Calculated properties

Within r2SCAN+rVV10, orthorhombic Cr$_2$Te$_2$BrCl in Pmm2 (at 300 K) is found to have a cubic forces at classical thermal displacements percent of harmonic of 19, a four phonon percent of heat carrying phonons scattering of 9 and a tunnelling percent of conductivity of 1.